{"formula": "Pb3Sn2S3Se2 (100) surface", "sg": "I4mm", "case": "film 8.4 angstroms in thickness", "xc": "HISS", "surface ionization potential [eV]": 4.97}
{"formula": "Ca3N2 (110) surface", "sg": "Ia-3", "case": "N termination above 3 Ca, from the bulk band edges", "xc": "DFT-HSE06", "surface ionization potential [eV]": 3.54}
{"formula": "beta-LiVO(PO4)", "case": "(101) face, O termination above half a layer of Li and VO2, from the bulk band edges", "xc": "r2SCAN+U", "surface ionization potential [eV]": 5.97}
{"formula": "LaAuS2", "sg": "Pmma", "case": "(001) surface, 17.3 Å film", "xc": "DFT-HSE06", "surface ionization potential [eV]": 4.94}
{"formula": "NaNiIO6 (11-22) surface", "sg": "P312", "case": "NSP calculation", "xc": "r2SCAN+U", "surface ionization potential [eV]": 5.86}
{"formula": "Fe(IO3)3 (10-10) surface", "sg": "P6_3", "case": "O termination above O, I and O, from the bulk band edges", "xc": "DFT-r2SCAN", "surface ionization potential [eV]": 8.10}
{"formula": "La3AsO3 (001) surface", "sg": "C2/m", "case": "O termination above La, from the bulk band edges", "xc": "DFT-r2SCAN", "surface ionization potential [eV]": 2.52}
{"formula": "ZnMnSi2O6", "sg": "C2/c", "case": "(100) surface, ending in O over O, Si, half a plane of O and ZnMn, from the bulk band edges", "xc": "DFT-HSE06", "surface ionization potential [eV]": 7.92}
{"formula": "YGaF6 (001) surface", "sg": "Fm-3m", "case": "film 8.1 angstroms in thickness", "xc": "HISS", "surface ionization potential [eV]": 11.56}
{"formula": "C24H24Cl6Cu2N4O8 (001) surface", "sg": "P-1", "case": "Cl (out of CCl) termination above Cl, C, 2 H, Cl (out of CCl), H, C (out of CH), OH, C, CuO2H2 (out of CuO2H3) and O, from the bulk band edges", "xc": "DFT-HSE06", "surface ionization potential [eV]": 7.57}
{"formula": "Mg2HgZnSe4 (110) surface", "sg": "I-42m", "case": "Se termination above 2 Mg, from the bulk band edges", "xc": "r2SCAN+rVV10", "surface ionization potential [eV]": 5.96}
{"formula": "BaAg2Te2 (001) surface", "sg": "Pnma", "case": "Te termination above Ag, from the bulk band edges", "xc": "DFT-HSE06", "surface ionization potential [eV]": 5.36}
{"formula": "SrSbAsO6", "sg": "P312", "case": "(10-10) surface, ending in 2 O over As, from the bulk band edges", "xc": "DFT-HSE06", "surface ionization potential [eV]": 9.78}
{"formula": "Na3MoN3 (11-1) surface", "sg": "C2/m", "xc": "DFT-r2SCAN", "surface ionization potential [eV]": 3.54}
{"formula": "MgGa4O7", "sg": "C2/c", "case": "(31-1) surface, ending in 2 O over Ga2O, from the bulk band edges", "xc": "DFT-HSE06", "surface ionization potential [eV]": 8.63}
{"formula": "Sr2Co(BO3)2 (20-1) surface", "sg": "C2/m", "case": "O termination above B, from the bulk band edges", "xc": "r2SCAN+U", "surface ionization potential [eV]": 5.69}